Within hybrid DFT (HSE06), CsBa2Mn2F11 (I4/mmm) is found to have a maximum absolute site-projected moment within Mn spheres of 3.29 μ_B. Tl2AgPaTe4 (P2/m) was studied in r2SCAN+rVV10 shifted to the HSE06 gap, where its refractive index n (λ → ∞) equals 3.47, its high-frequency dielectric constant equals 12.1, its 589 nm refractive index equals 3.81, its birefringence Δn at long wavelengths equals 0.380, its birefringence at a wavelength of 589 nm equals 0.479 and its energy at which direct absorption first reaches 1 per micrometre equals 1.11 eV. P-type carriers in scheelite-type BaWO4 was studied in r2SCAN+SOC (remark: The holes are so heavy that they may hop rather than move in bands, which the calculation assumes), where its thermopower at 600 K for a doping level of 1e+18 cm⁻³ equals 833 μV K⁻¹, its thermopower at 600 K for a doping level of 1e+19 cm⁻³ equals 635 μV K⁻¹, its thermopower at 600 K for a doping level of 1e+20 cm⁻³ equals 437 μV K⁻¹ and its thermopower at 600 K for a doping level of 1e+21 cm⁻³ equals 241 μV K⁻¹. Within r2SCAN+rVV10, P-4m2 AlInAs2(112) [zincblende (110)] deposited on I-42d CdSnAs2(110), lattice match 3 (remark: not checked against measurements) is found to have a barrier height for holes going from the film to the substrate of -0.24 eV and a barrier height for electrons going from the substrate to the film of 0.89 eV.